1. Yb2PdCu2Zn4 (space group C2/m): DFT (r2SCAN) calculated density 9.37 g/cm³, ΔE vs. competing phases 56 meV/atom, cohesive energy of the solid 2.80 eV atom⁻¹, DOS at the Fermi level 0.58 per eV per atom